{"compound": "O12 Sc6 W1", "space_group": "R-3, #148", "system": "N(O), site (0.02, 0.18, 0.88), multiplicity 18, Wyckoff letter f", "method": "r2SCAN with HSE06 band edges", "remark": "further charges may be stable", "zero-phonon energy for electron capture at a centre of charge 0 [eV]": 3.27, "Franck-Condon shift d_FC for capture of an electron by a center of charge 0 [eV]": 1.51, "average vibrational quantum for electron capture by a centre of charge 0 [meV]": 59, "lower-bound estimate of the Huang–Rhys parameter S for electron trapping in charge state 0": 25.6, "classical CC-diagram barrier to nonradiative electron trapping by a defect of charge 0 [eV]": 0.52, "peak emission energy E_em for electron capture at charge 0 (if radiative) [eV]": 1.77}
{"compound": "vanadyl molybdate", "space_group": "Cm, #8", "method": "r2SCAN+U", "electron effective mass along b [m_e]": 1.1, "electron effective mass along c [m_e]": 4.2, "electron effective mass m* parallel to the reciprocal axis a* [m_e]": 21}
{"compound": "ordered BeSn0.5Si0.5As2", "space_group": "I-4, #82", "system": "V(Sn)", "method": "r2SCAN with HSE06 band edges", "remark": "further charges may be stable", "zero-phonon energy for electron capture at a centre of charge +1 [eV]": 0.84, "Franck-Condon shift d_FC for capture of an electron by a center of charge +1 [eV]": 0.37, "peak emission energy E_em for electron capture at charge +1 (if radiative) [eV]": 0.47, "PL band width W(300 K) for electron capture by the +1 state [eV]": 0.34}
{"compound": "lead diselenide", "space_group": "Pa-3, #205", "system": "+1.2% (111) biaxial strain", "method": "GFN1-xTB (tight binding)", "lowest optical-branch frequency at the BZ center (negative for an imaginary mode) [cm^-1]": 37.25}
{"compound": "Be8 Re3 W1", "space_group": "P3m1, #156", "method": "r2SCAN", "average net Bader charge per W atom [e]": -0.93, "average net Bader charge per Re atom [e]": -2.70}
{"compound": "As2 Cu1 Sn1", "space_group": "I-42d, #122", "method": "r2SCAN", "optical reflectivity R at 450 nm [%]": 34, "optical reflectivity R at 550 nm [%]": 29, "optical reflectivity R at 633 nm [%]": 30, "optical reflectivity R at 650 nm [%]": 31}
{"compound": "CrTa8Nb7S8", "space_group": "P4mm", "method": "r2SCAN+rVV10", "modulus of rigidity (G) [GPa]": 63, "tensile modulus [GPa]": 158}
{"compound": "Ca2Cu5Zn5", "space_group": "Pmmm", "method": "r2SCAN", "ε″ (interband, 0.5 eV)": 47, "ε″ (interband, 0.75 eV)": 58, "ε″ (interband, 1 eV)": 37, "ε″ (interband, 1.25 eV)": 19, "ε″ (interband, 1.5 eV)": 11, "ε″ (interband, 2 eV)": 6.0}
{"compound": "Au2 In1 La1", "space_group": "P63/mmc, #194", "method": "r2SCAN", "ΔE_f [eV per atom]": -0.77}
{"compound": "C4 V3 Zr1", "space_group": "R-3m, #166", "system": "(11-20) slab, 6.0 Å thick", "method": "PBEsol", "electron work function [eV]": 3.96}
{"compound": "La2 Pt4 Sb3 Sn1", "space_group": "P-4m2, #115", "method": "r2SCAN", "shortest Pt–Sb distance [Å]": 2.60, "shortest Pt–Sn distance [Å]": 2.68, "shortest La–Pt distance [Å]": 3.42}
{"compound": "Ca4 F10 Mg1", "space_group": "I4/m, #87", "method": "r2SCAN", "EFG V_zz (Ca) [×10²¹ V/m²]": 0.54, "EFG asymmetry (Ca)": 0.80, "Ca quadrupolar coupling magnitude [MHz]": 0.528, "highest Ca NQR frequency [MHz]": 0.105, "EFG V_zz (Mg) [×10²¹ V/m²]": 0.006, "EFG asymmetry (Mg)": 0.00}